DFT-PBE gives the (100) surface of ZrHg (P4/mmm) a surface energy of 1.4 J/m².
DFT (r2SCAN) predicts that VSmB4(1 0 1) surface (Pbam) has a surface energy of 2.8 J/m².
AM05 predicts that tetragonal GeAs(1 0 0) surface (9.3 Å film) (remark: doubtful: it includes the strain energy of another functional's geometry) has a surface energy of 0.6 J/m².
PBEsol+D3 gives the (110) surface of B2 MgAg (Pm-3m) (11.6 Å film) (remark: doubtful: it includes the strain energy of another functional's geometry) a surface energy of 1.4 J/m².
DFT-PBE gives GaIn2Sb3(1 0 0) surface (I-4m2) (9.2 Å film) a surface energy of 0.4 J/m².
r2SCAN+rVV10 predicts that HfSeS(0 0 1) surface (P2/m) has a surface energy of 0.4 J/m².
DFT (r2SCAN) predicts that the (001) surface of orthorhombic SrSnO3 (Pnma) has a surface energy of 1.3 J/m².
DFT (LDA) predicts that WC-type MoN(11-20) surface (7.1 Å film) (remark: doubtful: it includes the strain energy of another functional's geometry) has a surface energy of 2.6 J/m².
PET-MAD-S 1.6 (machine-learned potential) gives CuTi(11-20) surface (P-6m2) (8.1 Å film) a surface energy of 1.7 J/m².
DFT (r2SCAN) predicts that Ga3As2P(1 0 0) surface (I-4m2) (8.0 Å film) has a surface energy of 0.8 J/m².
optB86b-vdW gives α-Ta2C(10-10) surface (P-3m1) (8.0 Å film) (remark: doubtful: it includes the strain energy of another functional's geometry) a surface energy of 4.0 J/m².
PET-OMat-S (machine-learned potential) predicts that CrMo2(1 1 0) surface (I4/mmm) (8.7 Å film) has a surface energy of 2.8 J/m².
DFT (r2SCAN) gives ordered Hf0.5Ti0.5Si(1 0 0) surface (Pmn2_1) (5.5 Å film) (remark: doubtful: it includes the strain energy of another functional's geometry) a surface energy of 2.0 J/m².
DFT (r2SCAN) gives PbCdLi2(1 0 0) surface (F-43m) a surface energy of 0.5 J/m².
DFT-PBEsol predicts that Mo3Ta3N4(1 1 0) surface (P4mm) (6.4 Å film) has a surface energy of 2.4 J/m².
DFT (r2SCAN) gives a (1 1 1) slab of malanite (Pt2CuS4) (another cut) a surface energy of 0.6 J/m².
r2SCAN+rVV10 predicts that Th2CsN3(0001) surface (P-3m1) (another cut) (remark: may be polar) has a surface energy of 1.2 J/m².
DFT (r2SCAN) gives beta-WB(0 1 0) surface a surface energy of 2.6 J/m².
r2SCAN+rVV10 predicts that SnLi2Cl6(10-12) surface (P-31m) has a surface energy of 0.2 J/m².
DFT-PBEsol gives Ni2Co(0001) surface (P-3m1) (18.0 Å film) a surface energy of 2.2 J/m².
DFT (r2SCAN) predicts that NiFeB2(0 1 0) surface (P2_1/m) (9.1 Å film) (remark: doubtful: it includes the strain energy of another functional's geometry) has a surface energy of 3.1 J/m².
DFT-PBE predicts that ordered Zr0.5Hf0.5N(1 1 0) surface (P4/mmm) (9.0 Å film) (remark: doubtful: it includes the strain energy of another functional's geometry) has a surface energy of 1.5 J/m².
DFT-PBE gives CoAl3(1 1 1) surface (Pm-3m) (8.6 Å film) (remark: doubtful: it includes the strain energy of another functional's geometry) a surface energy of 0.7 J/m².
DFT-PBEsol gives Al3PAsSb(0 1 0) surface (Imm2) (8.2 Å film) (remark: doubtful: it includes the strain energy of another functional's geometry) a surface energy of 0.7 J/m².